Simulation summary

At the r2SCAN level, Ni4Ir2GaSi [P-4m2] shows a real part of the dielectric function at 633 nm of -4.1 and an ε2 at 633 nm of 28.